Calculated properties

We ran r²SCAN on AuRhO2 [R-3m] and found that its density ρ is 10.84 g cm⁻³, its signed distance to the hull of all other phases (positive above) is 61 meV atom⁻¹ and its E_coh per atom is 4.27 eV per atom.

In the lab, YB12 (Fm-3m) shows a density of 3.44 g/cm³ (cubic, theoretical density). When yttrium dodecaboride [Fm-3m] is calculated with r2SCAN+rVV10, the density ρ is 3.46 g cm⁻³, the signed distance to the hull of all other phases (positive above) is -15 meV atom⁻¹, the E_coh per atom is 6.42 eV per atom and the DOS at the Fermi level is 0.07 per eV per atom.

When YbNi4Cd [F-43m] is calculated with r²SCAN, the density ρ is 10.30 g cm⁻³, the E_coh per atom is 3.84 eV per atom and the DOS at the Fermi level is 1.37 per eV per atom.

When amorphous Fe77B13Nb10 is calculated with r²SCAN (remark: a learned potential made the glass), the density ρ is 7.630 g cm⁻³, the average number of nearest neighbors per atom is 12.235, the mean bond length is 2.557 Å and the per-atom formation energy is 0.068 eV per atom.

We ran r²SCAN on Ga2MnCr3 [P4/mmm] and found that its density ρ is 6.94 g cm⁻³, its signed distance to the hull of all other phases (positive above) is 68 meV atom⁻¹, its E_coh per atom is 3.29 eV per atom and its DOS at the Fermi level is 0.45 per eV per atom.

We ran r2SCAN+rVV10 on amorphous Se55Ge33As12 (remark: a learned potential made the glass) and found that its density ρ is 4.44 g cm⁻³.

When amorphous Co70Hf15Si15 is calculated with r²SCAN (remark: a learned potential made the glass), the density ρ is 9.686 g cm⁻³ and the per-atom formation energy is -0.176 eV per atom.

When VPtO4 [Cmmm] is calculated with r²SCAN, the density ρ is 8.30 g cm⁻³, the signed distance to the hull of all other phases (positive above) is 43 meV atom⁻¹ and the E_coh per atom is 5.27 eV per atom.